According to G0W0 from r2SCAN+U, orthorhombic Ti2VO4 (Fdd2) (start: r²SCAN+U) has a conduction-band-edge exchange splitting Δex (G₀W₀/r²SCAN+U) of 0.50 eV and a spin splitting ΔE_VBM (G₀W₀/r²SCAN+U) of 0.08 eV.